First-principles data

Within r²SCAN, BaSrBiO$_4$ in I4mm is found to have a plasma frequency of 2.86 eV, a rms Fermi velocity of 7.32 ×10⁵ m/s, a resistivity times mean free path of 43.9 ×10⁻¹⁶ Ω m², a lowest plasma frequency of 0.14 eV, a highest plasma frequency of 3.50 eV and a resistivity times mean free path along best axis of 29.3 ×10⁻¹⁶ Ω m².
a GaIr$_2$O$_6$(110) slab in P4$_2$/mnm was studied in r²SCAN, where its work function equals 6.27 eV.